Simulation summary

| compound | space group | functional | result |
|---|---|---|---|
| PdPtCuGe | F-43m | r2SCAN meta-GGA | average Pd Bader charge -0.22 e; average Pt Bader charge -0.69 e; average Cu Bader charge 0.34 e; average Ge Bader charge 0.57 e |
| PtCu2 | C2/m | r2SCAN meta-GGA | average Pt Bader charge -0.56 e; average Cu Bader charge 0.28 e |
| Ca8Ga2Ge | C2/m | r2SCAN meta-GGA | average Ca Bader charge 1.16 e; average Ga Bader charge -3.11 e; average Ge Bader charge -3.02 e |
| BiHgBr5 | C2/c | r2SCAN+rVV10 | average Bi Bader charge 1.53 e; average Hg Bader charge 0.73 e; average Br Bader charge -0.45 e |
| inverse perovskite Ba3PbO | Pm-3m | r2SCAN+rVV10 | average Ba Bader charge 1.20 e; average Pb Bader charge -2.11 e; average O Bader charge -1.49 e |
| La4Ni2Ag3 | P2/m | r2SCAN meta-GGA | average La Bader charge 1.26 e; average Ni Bader charge -0.98 e; average Ag Bader charge -1.02 e |
| ZrCuSn | P6_3/mmc | r2SCAN meta-GGA | average Zr Bader charge 1.30 e; average Cu Bader charge -0.53 e; average Sn Bader charge -0.77 e |
| CrFeRu2 | Amm2 | r2SCAN meta-GGA | average Cr Bader charge 0.68 e; average Fe Bader charge 0.23 e; average Ru Bader charge -0.46 e |
| TlYZnSe3 | Cmcm | r2SCAN+rVV10 | average Tl Bader charge 0.63 e; average Y Bader charge 1.95 e; average Zn Bader charge 0.70 e; average Se Bader charge -1.10 e |
| Cu3(AsO4)2 | P-1 | r2SCAN meta-GGA | average Cu Bader charge 1.27 e; average As Bader charge 2.81 e; average O Bader charge -1.18 e |
| Fr3PuF7 | Cm | r2SCAN+U | average Fr Bader charge 0.94 e; average Pu Bader charge 2.76 e; average F Bader charge -0.80 e |
| Mg4Ag5 | Immm | r2SCAN meta-GGA | average Mg Bader charge 1.50 e; average Ag Bader charge -1.20 e |
| Mg11In13 | Cmmm | r2SCAN meta-GGA | average Mg Bader charge 1.42 e; average In Bader charge -1.20 e |
| V2Pd8Al | C2/m | r2SCAN meta-GGA | average V Bader charge 1.19 e; average Pd Bader charge -0.51 e; average Al Bader charge 1.74 e |
| RhIn6Sb2 | P-62m | r2SCAN+rVV10 | average Rh Bader charge -1.00 e; average In Bader charge 0.36 e; average Sb Bader charge -0.59 e |
| CoSbS | P213 | r2SCAN meta-GGA | average Co Bader charge 0.22 e; average Sb Bader charge 0.59 e; average S Bader charge -0.80 e |